isotropic Eliashberg theory in r2SCAN gives Ba3Nb4O12 (Im-3m) a superconducting transition temperature from isotropic Eliashberg theory of 0.0 K.